Calculated properties

When Ra2NiNpO6 [#225] is calculated with r2SCAN+U, the hull distance is 0.0 meV/atom, the calculated density is 9.38 g/cc and the spin-orbit-corrected formation energy per atom is -2.903 eV per atom.

We ran DFT-HSE06 on Cr2(SO4)3 [#148] and found that its formation energy from the elements is -1.7 eV per atom. Experiment gives it a formation enthalpy of -3025 kJ/mol, or -1.8442 eV/atom (298 K).